Calculated properties

Formula; Symmetry; System; Functional; Remark; Result
BeCdSe2; #115; -0.5% (001) biaxial strain; r2SCAN; -; "unit-cell edge length a 3.896 Å; lattice constant c 5.906 Å; density ρ 5.175 g/cm³; mean distance to the closest neighbouring atom 2.370 Å; distance from cadmium to the closest atom in its first coordination shell 2.624 Å; maximum first-shell bond length around cadmium 2.624 Å"
AlGa3Se6; #1; -; HSE06; -; calculated Eg (direct) 2.097 eV
NaY(PO4)F; C2/m; -; r2SCAN; -; "electronic contribution to the dielectric constant 2.77; ionic contribution to the dielectric constant 7.24; refractive index 1.66; birefringence 0.031; sub-bandgap reflectance 0.062; αel 8.51 Å³ per formula unit"
film of ZnGeAs2(101) on CdSiAs2(101), coincidence cell 2; -; -; HSE06; not checked against measurements; "VBM of ZnGeAs2 relative to CdSiAs2 0.26 eV; CBM of ZnGeAs2 relative to CdSiAs2 -0.15 eV"
LaSc3Zn4; P4/mmm; Hf substituting for Sc (site 2 of 3), 1 in 12; MS-B86bl; doubtful: it includes the strain energy of another functional's geometry; substitutional energy 0.81 eV
hexagonal Li2O2; P63/mmc; temperature: 300; HSE06; -; "κL along the highest-κL direction (BTE, HSE06, 300 K) 5.25 W m-1 K-1; average lattice thermal conductivity without isotope scattering at 300 K from the Boltzmann transport equation using HSE06 5.02 W m-1 K-1; four-phonon scattering fraction for heat-carrying phonons at 300 K (BTE, HSE06) 22.6 %; phonon mean free path at 50% cumulative lattice thermal conductivity at 300 K (BTE, HSE06) 4.1 nm; aa component of the lattice thermal conductivity tensor at 300 K (phonon Boltzmann equation, DFT-HSE06) 5.25 W m-1 K-1; BTE-calculated LTC along the b axis at 300 K using HSE06 5.25 W m-1 K-1"
Nb2AuSn (001) surface; #139; top layer half a plane of AuSn, then 2 Nb; r2SCAN; -; work function φ 4.72 eV
RuIr3O8; Immm; dilute Ta solute; r2SCAN; "it replaces Ir; with a chemical potential of -0.65 eV for the replaced atom"; solution energy relative to the elemental solute -7.14 eV